NdTmH2Br4 [P-6m2] by r2SCAN+rVV10 => ab-plane hole mass 2.4 m_e, hole effective mass along the c axis 5.1 m_e
CoAl3O6 [R3] by r2SCAN and r2SCAN+U => refractive index for light polarized perpendicular to the c axis 2.037, refractive index nc (E ∥ c) 2.034
Sn₄Pt₂Pd [Cm] by GGA-PBEsol => N(E) within ~0.4 eV of EF 0.348 states/eV per atom, G_VRH 39.75 GPa, Young's modulus (Voigt–Reuss–Hill average) 107.4 GPa, max. Γ phonon freq. (computed cell) 199.7 1/cm, enthalpy of mixing ΔH_mix from the C2/m end members Pd₃Sn₄ and Pt₃Sn₄ -11.27 meV atom⁻¹, VRH Poisson's ratio 0.351
gallium(III) telluride (Ga₂Te₃) [Cc] by HSE => calculated Eg (direct) 1.52 eV
In3AsTe3 [Cm] by r2SCAN + SOC => valence-band spin-splitting energy 19 meV, k-linear spin-splitting coefficient of the valence band 1.6 eV Å, spin-splitting energy ΔE (CB) 27 meV, spin-splitting coefficient αCB 1.3 eV Å
yttrium carbodiimide (Y₂(CN₂)₃) [R3̄c], nitrogen self-interstitial (Nᵢ), at the chemical potentials of the host's decomposition phases by r2SCAN with HSE06 band edges (remark: further charges may be stable) => defect formation enthalpy with the Fermi energy at midgap 3.45 eV
Ca4Sb2S [I-42d], holes by HSE06 + SOC => Seebeck coefficient at 600 K and a carrier concentration of 1e+18 cm⁻³ 496 uV/K, Seebeck coefficient at 600 K and a carrier concentration of 1e+19 cm⁻³ 304 uV/K, Seebeck coefficient at 600 K and a carrier concentration of 1e+20 cm⁻³ 150 uV/K, Seebeck coefficient at 600 K and a carrier concentration of 1e+21 cm⁻³ 50 uV/K
AgSeO₄ [P1̄] by r2SCAN shifted to the HSE06 gap => static refractive index n(0) 2.19, high-frequency relative permittivity 4.79, index of refraction at 589 nm 3.48, double refraction at long wavelengths 0.748, Δn at 589 nm 3.250, direct optical absorption onset E_onset at 1 μm⁻¹ 2.11 eV
GaMg₂AgTe₄ [I4̄] by HSE => calculated E_gap 1.97 eV
Ni₄SrO₈ [R3̄m], neutral nickel vacancy (V(Ni)), under nickel-rich conditions, 9d position at fractional coordinates 0.5, 0, 0.5 by r2SCAN+U => ΔEf 4.99 eV
As (011̄2)/1L PtTe₂ junction by r2SCAN+rVV10 => energy per unit area to separate the interface into unrelaxed slabs 0.391 J m-2, vertical separation dz at the interface 3.28 Å, WF of the contact 4.560 eV, sheet-induced vacuum level shift -0.113 eV
Cs3Ho2Br9 [R-3c], at 300 K by r2SCAN+rVV10 => cubic anharmonic force as a percentage of the harmonic force at classical thermal displacements 24, four-phonon scattering as a percentage of all scattering of heat-carrying phonons 19, tunnelling contribution as a percentage of thermal conductivity 36
Ni₅Ir₄Ru [P3m1] by PET-OMat-S (machine-learned potential) => second-order elastic constant C44 74.37 GPa, VRH Poisson's ratio 0.321, polycrystalline longitudinal elastic wave velocity vl 5.092 km s⁻¹, transverse sound velocity vt of the polycrystalline aggregate 2.614 km s⁻¹, ΘD (elastic) 371.6 K
CsRaPSe4 [P21/m] by r2SCAN+rVV10 => average atomic basin volume of cesium from Bader analysis 39.6 Å³, average atomic basin volume of radium from Bader analysis 31.2 Å³, average atomic basin volume of phosphorus from Bader analysis 14.6 Å³, average atomic basin volume of selenium from Bader analysis 37.7 Å³
(101̄1) Hf₅CN₄ surface [R3̄m], terminated by a half layer of Hf, with N, Hf, N, Hf and C beneath by r²SCAN => direction-averaged surface stress (tensile positive) -0.6 N/m
(112̄0) IrB₃ surface [P6₃/mmc], 7.3 Å thin film by r²SCAN => surface formation energy 2.02 J m-2
TiNb4AlC2 [P-6m2] by TM => N(E) within ~0.2 eV of EF 0.802 states/eV per atom
Bi₄Ba₃ [Fdd2], temperature: 600, bands: hse06, doping: 20 by r2SCAN's bands fitted to HSE06's (with spin-orbit coupling) => Eg used (HSE06+SOC, < 0 for band overlap) 0.13 eV
MgCaBr₄ [C2/m] by r2SCAN+rVV10 => average atomic basin volume of calcium from Bader analysis 13.4 Å³, average atomic basin volume of magnesium from Bader analysis 6.1 Å³, average atomic basin volume of bromine from Bader analysis 39.0 Å³
SnGdO [P4/nmm] by MACE-MPA-0 (machine-learned potential) => G_VRH 29.36 GPa, Young's modulus (Voigt–Reuss–Hill average) 77.74 GPa, second-order elastic constant C11 113.7 GPa, second-order elastic constant C12 54.77 GPa, second-order elastic constant C13 48.13 GPa, second-order elastic constant C33 133.3 GPa
CdPb₄S₅ [I4/m] by HSE => density 7.187 g/cm³, average nearest-neighbor distance ⟨dNN⟩ 2.791 Å, unit-cell parameter a 9.269 Å, c-axis lattice parameter 5.925 Å, mean S-site bond distance (CN = 6) 2.945 Å
Lu₂Ba₃O₇ [I4/mmm] by r²SCAN => Δa/a (%) per 1% ΔV/V 0.34, linear strain along c (%) per 1% increase in volume 0.32
Sn3Ge7Si2 [C2], neutral Ge vacancy (site 6 of 6), 36-atom cell, from the pure elements by HSE (remark: doubtful: it includes the strain energy of another functional's geometry) => ΔEf 3.15 eV
Li₄Cs₂Br₅Cl [I4̄2m] by HSE06+BSE => EB of the lowest-lying direct exciton 0.744 eV, energy of the lowest optically active exciton 5.079 eV, n(589 nm) with excitonic effects 1.836